Computed values

- NiCo₄Ir [C2, no. 5]: DFT-LDA (remark: another spin order may be lower) total magnetization per formula unit 6.23 μB
- Ga₂FeHf₆ [P6̄2m, no. 189]: DFT (PBEsol) total magnetic moment 0.00 μB per formula unit